According to HISS, an ultrathin sheet of Hf₂VS₆ (hafnium vanadium sulfide) (space group R3̄) (2-layer stack) has a maximum atom-resolved spin moment of 1.063 μ_B.
According to r2SCAN meta-GGA, CrGaV₂O₈ (chromium gallium vanadium oxide) (space group C2/m) has a maximum atom-resolved spin moment of 2.504 μ_B.
According to r2SCAN+rVV10, Ba₃FeTa₂O₉ (barium iron tantalum oxide) (space group P3̄m1) (ε_biax = -3% in the (0001) plane) has a maximum atom-resolved spin moment of 3.670 μ_B, an energy relative to the unstrained structure of 26.18 meV/atom and a mean in-plane stress (negative in compression) of -10.79 GPa.
At the r2SCAN+rVV10 level, BiCrCl₆ (bismuth chromium chloride) (space group C2) (↑↑↓ spin order) shows a maximum atom-resolved spin moment of 2.687 μ_B and a ΔE relative to the FM-initialised state of -1.419 meV per Cr atom.